DFT results

r²SCAN+U gives the (110) surface of NiFe2O4 (Imma) (remark: may be polar) a surface energy γ of 1.6 J/m^2. r2SCAN gives ThCr2Si2-type SrCo$_{2}$P$_{2}$ a mean imaginary dielectric constant ε₂ due to interband transitions at wavelengths of 800 to 2500 nm of 19. r2SCAN predicts that Ga on Si's site next to Ga on Si's site in diamond cubic Si (Fd-3m) has a lowest energy found at a separation of 3.85 Å relative to the nearest-neighbor pair (charge state -2) of -0.25 eV, a lowest energy found at a separation of 4.52 Å relative to the nearest-neighbor pair (charge state -2) of -0.34 eV and a lowest energy found at a separation of 5.45 Å relative to the nearest-neighbor pair (charge state -2) of -0.37 eV. r²SCAN+rVV10 predicts that C10H18N2O6 (P21) has an energy above the convex hull of 123 meV/atom, a cohesive energy of 4.55 eV atom⁻¹ and a density of 1.49 g/cc. r²SCAN+U+rVV10 gives monoclinic CoMnBr$_{4}$ (No. 12) a Co-site V$_{zz}$ of 8.09 ×10²¹ V/m², a (V$_{xx}$ − V$_{yy}$)/V$_{zz}$ at the Co site of 0.10, a Co quadrupolar coupling constant C$_{Q}$ (absolute value) of 82.1 MHz, a highest pure quadrupole resonance frequency of cobalt of 17.6 MHz, a Mn-site V$_{zz}$ of 0.53 ×10²¹ V/m² and a (V$_{xx}$ − V$_{yy}$)/V$_{zz}$ at the Mn site of 0.68. r²SCAN+U predicts that MnCrAsO6 (P42nm) (at 300 K) has a lattice thermal conductivity along the a axis within a single 100 nm grain of 19 W/m-K, a single-grain lattice thermal conductivity κ$_{l}$ (b axis, 100 nm grain) of 19 W/m-K and a lattice thermal conductivity along the c axis within a single 100 nm grain of 22 W/m-K. r2SCAN gives BaLa2CdS5 (I4/mcm) a V/N of 26 Å³/atom. r²SCAN with HSE06 band edges gives $\mathrm{P_{S}}$ in arsenopyrite-type RuSbS (in the growth regime where the defect forms most readily) a charge-state 0 formation energy (E$_{F}$ at the VB maximum) of 0.94 eV and a charge-state -1 formation energy (E$_{F}$ at the VB maximum) of 0.99 eV.